DFT results

According to r2SCAN, CdHg4Se5 (cadmium mercury selenide) (space group Imm2, No. 44) has a formation energy of -0.35 eV/atom.
According to r2SCAN, Hf4MnIr2 intermetallic (space group R-3m, No. 166) has a formation energy of -0.66 eV/atom.